1. BaCaCdP2 in No. 36: GGA-PBEsol conventional cell volume 511.6 Å³, number of atoms in the cell 20, volume per atom 25.58 Å³
2. TaSi5Mo2Ru4 in No. 139: GGA-PBEsol volume of the conventional unit cell 319.8 Å³, number of atoms in the cell 24, volume per atom 13.33 Å³
3. Cd3Se2Te in No. 156: PET-OMat-S (machine-learned potential) unit cell volume (6 atoms) 191.9 Å³, volume per atom 31.98 Å³
4. Sn2TiS6 in No. 162: rev-vdW-DF2 unit cell volume (9 atoms) 196.9 Å³
5. Ti3Ta2NbFe3Ru3 in No. 35: r2SCAN+rVV10 volume of the unit cell (Z = 2) 344.8 Å³, volume per atom 14.37 Å³
6. PbNd3Sn3TaO14 in No. 4: r²SCAN unit cell volume (44 atoms) 601.9 Å³
7. HfMg2B6 in No. 166: PET-OMAD-S (machine-learned potential) volume of the unit cell (hexagonal axes) 259.0 Å³, number of atoms in the cell 27, volume per atom 9.593 Å³
8. Cd3SnS3Te in No. 160: PET-OMAD-S (machine-learned potential) cell volume (hexagonal axes) 660.2 Å³, number of formula units Z 3
9. V2MnBr6 in No. 12: rVV10 (remark: not the ground state) volume of the conventional unit cell (18 atoms) 470.7 Å³, volume per atom 26.15 Å³
10. RaSrSmCu3O6 in No. 99: r²SCAN volume of the conventional unit cell (Z = 1) 177.7 Å³
11. Ta2RuFe in No. 123: GGA-PBE volume of the unit cell 60.97 Å³, number of atoms in the cell 4, volume per atom 15.24 Å³
12. Re2Pt2B in No. 194: r²SCAN conventional cell volume (Z = 2) 133.1 Å³
13. RuIr2Si2 in P-3m1: GGA-PBEsol cell volume (Z = 1) 69.41 Å³, volume per atom 13.88 Å³
14. Al5P3Se3 in No. 25: HSE cell volume (11 atoms) 247.9 Å³, volume per atom 22.53 Å³
15. NaCu5S3 in No. 182: r2SCAN+rVV10 cell volume (Z = 2) 283.0 Å³, volume per atom 15.72 Å³
16. ZrWV2 in Fm-3m: DFT-LDA volume of the conventional unit cell 241.3 Å³, number of formula units Z 4, volume per atom 15.08 Å³
17. Cd2AgSn in No. 216: DFT-LDA unit cell volume (Z = 4) 327.7 Å³
18. Hg2Ag3 in C2/m: r²SCAN cell volume V 191.2 Å³, number of atoms in the cell 10, volume per atom 19.12 Å³
19. BaNiGe in Pnma: r²SCAN volume of the conventional unit cell 302.8 Å³, number of formula units Z 4
20. Ag3AsSSe3 in No. 8: GGA-PBEsol conventional cell volume (Z = 2) 378.8 Å³
21. NaLiCl2 in No. 123: WC conventional cell volume 79.11 Å³, number of formula units Z 1
22. Ag16Hg8Ge7WS32 in P1: r²SCAN unit cell volume (64 atoms) 1489 Å³
23. rock-salt zirconium carbide: GGA-PBEsol unit cell volume (Z = 4) 101.7 Å³, volume per atom 12.72 Å³
24. monoclinic hafnium oxide in No. 14: DFT-LDA volume of the conventional unit cell 132.0 Å³, number of atoms in the cell 12
25. LaO2 in No. 38: r²SCAN cell volume 185.3 Å³, number of formula units Z 4, volume per atom 15.44 Å³
26. TiPtSi in No. 216: GGA-PBE unit cell volume 205.3 Å³, number of formula units Z 4, volume per atom 17.11 Å³
27. Zr3TiO8 in No. 6: GGA-PBEsol cell volume 161.6 Å³, number of atoms in the cell 12
28. Y3Ru2Zn in No. 123: PET-OMAD-S (machine-learned potential) cell volume V 119.7 Å³, number of atoms in the cell 6
29. LiNbOsSi in F-43m: GGA-PBEsol unit cell volume 217.8 Å³, number of atoms in the cell 16
30. MoCoNi2 in No. 139: PET-OMat-S (machine-learned potential) unit-cell volume (Z = 2) 93.66 Å³, volume per atom 11.71 Å³
31. HfMoNi6 in No. 187: r²SCAN unit cell volume 96.40 Å³, number of atoms in the cell 8, volume per atom 12.05 Å³
32. Sc2TiPd3 in No. 10: r²SCAN volume of the conventional unit cell (Z = 1) 104.0 Å³